Calculations on pyrite-type cobalt ditelluride with rev-vdW-DF2 yield a cell volume of 247.9 Å³ and a number of atoms in the cell of 12.

With DFT-PBE, we obtain for Si (silicon) (Ia-3, cubic) a volume of the unit cell (16 atoms) of 298.9 Å³.

With PBE+D3, we obtain for ordered Al0.375In0.625P0.25As0.25Sb0.5 (Cm, monoclinic) a cell volume of 930.3 Å³ and a number of atoms in the cell of 32.

With r2SCAN+U+rVV10, we obtain for TlFeCO6Se (P1, triclinic) a unit-cell volume of 410.4 Å³ and a number of formula units Z of 3.